Computed values

With r²SCAN, we obtain for Cu2In2TeS3 [C2, #5] a cell volume V of 371.9 Å³ and a number of atoms in the cell of 16.

With SevenNet-l3i5 (machine-learned potential), we obtain for BaScO2F [P4/mmm, #123] a unit-cell volume of 74.36 Å³, a number of atoms in the cell of 5 and a volume per atom of 14.87 Å³.

Calculations on PtIn2Se5 [P-3m1, #164] with r²SCAN+rVV10 yield a unit cell volume of 1681 Å³ and a number of formula units Z of 9.

With r²SCAN, we obtain for HgMnTeO6 [P-31c] a cell volume (18 atoms) of 221.4 Å³.

With PBE, we obtain for HfZrO4 [I41/a] a cell volume of 273.3 Å³ and a number of atoms in the cell of 24.

With GFN1-xTB (tight binding), we obtain for Ga2Al2BAs5 [R3m, #160] a volume of the unit cell (hexagonal axes, 30 atoms) of 625.7 Å³ and a volume per atom of 20.86 Å³.

Calculations on Ta7Si [Pm-3, #200] with r²SCAN yield a unit cell volume (Z = 1) of 140.2 Å³.

Calculations on MoMn8Ru3 [P3m1] with r²SCAN yield a unit cell volume of 154.8 Å³ and a number of formula units Z of 1.

With r²SCAN, we obtain for EuCd2Sb2 [P-3m1, #164] a volume of the conventional unit cell of 149.6 Å³ and a number of atoms in the cell of 5.

Calculations on Ag2InSn [P4/mmm, #123] with LDA yield a volume of the unit cell (Z = 1) of 78.75 Å³.

With r²SCAN+rVV10, we obtain for Mo3W5Cr [Imm2] a volume of the conventional unit cell of 274.4 Å³ and a number of formula units Z of 2.

Calculations on Ti2ReOs [Fm-3m, #225] with PBEsol yield a unit-cell volume (16 atoms) of 231.8 Å³.